Computed values

Calculations on the random-alloy phase of Cu2GeTe0.733S2.267 in Imm2, #44 with r2SCAN+rVV10 yield a formation energy of -0.30 eV/atom.
With rVV10, we obtain for TiS3 in Cmcm (remark: without LO-TO splitting) a highest zone-center phonon frequency of 530 cm-1. Measurements on TiS3 (type B, P21/m) find a highest zone-centre phonon of 559 cm⁻¹ (Ag diatomic stretching mode, Raman scattering).